Simulation summary

ordered Pb₂CdO₂Br₀.₅Cl₁.₅ (P1, no. 1) / rVV10 / mean atomic volume 22.6 Å^3/atom
α-MoHg₂O₄, n-type carriers / r²SCAN+SOC / thermoelectric power at 300 K and a carrier density of 1e+18 cm⁻³ -588 μV/K / thermoelectric power at 300 K and a carrier density of 1e+19 cm⁻³ -390 μV/K / thermoelectric power at 300 K and a carrier density of 1e+20 cm⁻³ -195 μV/K / thermoelectric power at 300 K and a carrier density of 1e+21 cm⁻³ -64 μV/K
C₁₀H₁₆CoN₂O₄S₄ (P2₁/c, no. 14) / r²SCAN+rVV10 / formation energy relative to the convex hull 297 meV per atom / crystal binding energy relative to isolated atoms 4.33 eV atom⁻¹ / density ρ 1.79 g/cm3
TiCrBiO₆ (P4₂nm, no. 102), at 300 K / r²SCAN+U / a-axis lattice thermal conductivity of a single 100 nm grain 5.8 W/m-K / b-axis lattice thermal conductivity of a single 100 nm grain 5.8 W/m-K / c-axis κph within one 100 nm crystallite 5.6 W/m-K
Rh₄RuFeTi₆ (I4/mmm, no. 139) / vdW-DF-C09 (remark: doubtful: it includes the strain energy of another functional's geometry) / heat of formation -0.72 eV atom⁻¹
AlMoZr₂ (P4/mmm, no. 123) / r²SCAN / DOS at EF 0.57 per eV per atom
Sn₄Zn₄Ca₃ (Immm, no. 71) / r²SCAN / ε1 at 633 nm 8.8 / absorptive part ε2 of the complex permittivity for 633 nm light 35
AuAg₄Ca₅ (P4/mmm, no. 123) / r²SCAN / N_3d(EF) of Ca in states/(eV·Ca atom) 0.83 / N_4d(EF) of Ag in states/(eV·Ag atom) 0.030 / N_5d(EF) of Au in states/(eV·Au atom) 0.048